Computed values

[HSE06] tetragonal CsTlPo2 in I4/mcm: bulk modulus in HSE06 = 12 GPa, shear modulus in HSE06 = 6 GPa, Young's modulus in HSE06 = 15 GPa